At the r2SCAN level, tetragonal Sr5Au3 (I4/mcm) shows a per-atom electron population of the occupied Au(5d) states of 9.9 and an occupied Au 5d band centre relative to EF of -4.66 eV. According to r2SCAN, orthorhombic Nd2Zn3Ge6 (Cmcm) has a per-atom electron population of the occupied Nd(5d) states of 2.4, an occupied Nd 5d band centre relative to EF of -3.09 eV, a per-atom electron population of the occupied Zn(3d) states of 9.9, an occupied Zn 3d band centre relative to EF of -8.02 eV, a per-atom electron population of the occupied Ge(4s) states of 1.4 and an occupied Ge 4s band centre relative to EF of -8.91 eV. At the r2SCAN+rVV10 level, monoclinic C2H12Br4HgN6 (C2/c) shows a per-atom electron population of the occupied H(1s) states of 0.5, a normalized first moment of the occupied H 1s projected density of states about the VBM of -7.67 eV, a per-atom electron population of the occupied Br(4p) states of 5.6 and a normalized first moment of the occupied Br 4p projected density of states about the VBM of -0.92 eV. According to r2SCAN, monoclinic Y2RhGa (P21/m) has a per-atom electron population of the occupied Y(4d) states of 1.9, an occupied Y 4d band centre relative to EF of -1.87 eV, a per-atom electron population of the occupied Rh(4d) states of 8.4, an occupied Rh 4d band centre relative to EF of -2.38 eV, a per-atom electron population of the occupied Ga(4s) states of 1.2 and an occupied Ga 4s band centre relative to EF of -6.46 eV. At the r2SCAN level, tetragonal Mn3Co4Ge (I4/mmm) shows a per-atom electron population of the occupied Mn(3d) states of 5.8, an occupied Mn 3d band centre relative to EF of -2.16 eV, a per-atom electron population of the occupied Co(3d) states of 7.9, an occupied Co 3d band centre relative to EF of -1.83 eV, a per-atom electron population of the occupied Ge(4s) states of 1.4 and an occupied Ge 4s band centre relative to EF of -9.77 eV. According to r2SCAN, tetragonal La2Rh3CuGa4 (P-4m2) has a per-atom electron population of the occupied Cu(3d) states of 9.7, an occupied Cu 3d band centre relative to EF of -3.36 eV, a per-atom electron population of the occupied Ga(4s) states of 1.2, an occupied Ga 4s band centre relative to EF of -6.79 eV, a per-atom electron population of the occupied Ga(4p) states of 2.0 and an occupied Ga 4p band centre relative to EF of -2.83 eV. According to r2SCAN, Heusler Ru2CrGe has a per-atom electron population of the occupied Ru(4d) states of 7.4, a normalized first moment of the occupied Ru 4d projected density of states about the VBM of -3.25 eV, a per-atom electron population of the occupied Cr(3d) states of 4.9, a normalized first moment of the occupied Cr 3d projected density of states about the VBM of -2.64 eV, a per-atom electron population of the occupied Ge(4s) states of 1.3 and a normalized first moment of the occupied Ge 4s projected density of states about the VBM of -10.19 eV. According to r2SCAN+rVV10, Ni2FeTe6 (C2/m) has a per-atom electron population of the occupied Ni(3d) states of 8.8, an occupied Ni 3d band centre relative to EF of -2.56 eV, a per-atom electron population of the occupied Fe(3d) states of 6.9, an occupied Fe 3d band centre relative to EF of -2.24 eV, a per-atom electron population of the occupied Te(5s) states of 1.9 and an occupied Te 5s band centre relative to EF of -11.74 eV. At the r2SCAN level, orthorhombic La3Au4Zn2 (Amm2) shows a per-atom electron population of the occupied Zn(3d) states of 10 and an occupied Zn 3d band centre relative to EF of -7.31 eV. At the r2SCAN level, tetragonal NaCuO (I4/mmm) shows a per-atom electron population of the occupied Cu(3d) states of 9.6, a normalized first moment of the occupied Cu 3d projected density of states about the VBM of -1.71 eV, a per-atom electron population of the occupied O(2p) states of 5.2 and a normalized first moment of the occupied O 2p projected density of states about the VBM of -3.66 eV. At the r2SCAN level, triclinic SrMoN3 (P1) shows a per-atom electron population of the occupied Mo(4d) states of 3.9, a normalized first moment of the occupied Mo 4d projected density of states about the VBM of -4.13 eV, a per-atom electron population of the occupied N(2p) states of 4.0 and a normalized first moment of the occupied N 2p projected density of states about the VBM of -3.28 eV. At the r2SCAN level, orthorhombic Y6Zn5In (Immm) shows a per-atom electron population of the occupied In(5p) states of 2.8 and an occupied In 5p band centre relative to EF of -1.88 eV. According to r2SCAN, Ti4PtIn (C2/m) has a per-atom electron population of the occupied Ti(3d) states of 2.9, an occupied Ti 3d band centre relative to EF of -1.47 eV, a per-atom electron population of the occupied Pt(5d) states of 8.9, an occupied Pt 5d band centre relative to EF of -4.16 eV, a per-atom electron population of the occupied In(5s) states of 1.2 and an occupied In 5s band centre relative to EF of -6.32 eV. According to r2SCAN+U, monoclinic KCrP4O12 (C2/m) has a per-atom electron population of the occupied K(3p) states of 6.0, a normalized first moment of the occupied K 3p projected density of states about the VBM of -10.97 eV, a per-atom electron population of the occupied Cr(3d) states of 4.0, a normalized first moment of the occupied Cr 3d projected density of states about the VBM of -2.24 eV, a per-atom electron population of the occupied P(3p) states of 1.1 and a normalized first moment of the occupied P 3p projected density of states about the VBM of -6.20 eV. According to r2SCAN, Sc6GeAs2Se3 (C2/m) has a per-atom electron population of the occupied Sc(3d) states of 1.8, an occupied Sc 3d band centre relative to EF of -3.11 eV, a per-atom electron population of the occupied Ge(4s) states of 1.4, an occupied Ge 4s band centre relative to EF of -8.77 eV, a per-atom electron population of the occupied Ge(4p) states of 3.4 and an occupied Ge 4p band centre relative to EF of -2.20 eV. According to r2SCAN, VMoCr2 (Fm-3m) has a per-atom electron population of the occupied V(3d) states of 3.8, an occupied V 3d band centre relative to EF of -1.62 eV, a per-atom electron population of the occupied Mo(4d) states of 5.3, an occupied Mo 4d band centre relative to EF of -2.55 eV, a per-atom electron population of the occupied Cr(3d) states of 5.2 and an occupied Cr 3d band centre relative to EF of -1.78 eV. According to r2SCAN+rVV10, triclinic C12H9AuCl3N3 (P-1) has a per-atom electron population of the occupied Au(5d) states of 9.0, a normalized first moment of the occupied Au 5d projected density of states about the VBM of -4.42 eV, a per-atom electron population of the occupied C(2p) states of 2.7, a normalized first moment of the occupied C 2p projected density of states about the VBM of -5.32 eV, a per-atom electron population of the occupied N(2p) states of 3.2 and a normalized first moment of the occupied N 2p projected density of states about the VBM of -5.96 eV. At the r2SCAN+rVV10 level, rhombohedral Sr4N2AtBr (R-3m) shows a per-atom electron population of the occupied N(2p) states of 4.8, a normalized first moment of the occupied N 2p projected density of states about the VBM of -0.33 eV, a per-atom electron population of the occupied At(6p) states of 5.7, a normalized first moment of the occupied At 6p projected density of states about the VBM of -2.83 eV, a per-atom electron population of the occupied Br(4p) states of 5.7 and a normalized first moment of the occupied Br 4p projected density of states about the VBM of -4.28 eV. According to r2SCAN, orthorhombic Sc3Pt4In4 (Immm) has a per-atom electron population of the occupied Sc(3d) states of 1.7, an occupied Sc 3d band centre relative to EF of -2.44 eV, a per-atom electron population of the occupied Pt(5d) states of 9.0, an occupied Pt 5d band centre relative to EF of -3.55 eV, a per-atom electron population of the occupied In(5s) states of 1.2 and an occupied In 5s band centre relative to EF of -6.09 eV. At the r2SCAN level, monoclinic K2EuSi4O10F (P21/m) shows a per-atom electron population of the occupied Si(3p) states of 0.9, a normalized first moment of the occupied Si 3p projected density of states about the VBM of -5.14 eV, a per-atom electron population of the occupied O(2p) states of 5.1, a normalized first moment of the occupied O 2p projected density of states about the VBM of -3.19 eV, a per-atom electron population of the occupied F(2p) states of 5.6 and a normalized first moment of the occupied F 2p projected density of states about the VBM of -3.65 eV. According to r2SCAN, tetragonal La2MnRh3Sn4 (P-4m2) has a per-atom electron population of the occupied La(5d) states of 2.1, an occupied La 5d band centre relative to EF of -2.16 eV, a per-atom electron population of the occupied La(4f) states of 0.2, an occupied La 4f band centre relative to EF of -1.51 eV, a per-atom electron population of the occupied Mn(3d) states of 5.5 and an occupied Mn 3d band centre relative to EF of -3.31 eV. According to r2SCAN, Co2MnGe (Fm-3m) has a per-atom electron population of the occupied Co(3d) states of 8.0, an occupied Co 3d band centre relative to EF of -1.98 eV, a per-atom electron population of the occupied Mn(3d) states of 5.8, an occupied Mn 3d band centre relative to EF of -2.41 eV, a per-atom electron population of the occupied Ge(4s) states of 1.4 and an occupied Ge 4s band centre relative to EF of -10.07 eV. At the r2SCAN level, monoclinic CsTa(PO4)2 (C2/m) shows a per-atom electron population of the occupied Cs(5p) states of 6.0, a normalized first moment of the occupied Cs 5p projected density of states about the VBM of -5.17 eV, a per-atom electron population of the occupied Ta(5d) states of 2.3, a normalized first moment of the occupied Ta 5d projected density of states about the VBM of -4.83 eV, a per-atom electron population of the occupied P(3p) states of 1.1 and a normalized first moment of the occupied P 3p projected density of states about the VBM of -4.98 eV. According to r2SCAN, orthorhombic Y2GaSi (Amm2) has a per-atom electron population of the occupied Si(3p) states of 3.0 and an occupied Si 3p band centre relative to EF of -2.51 eV.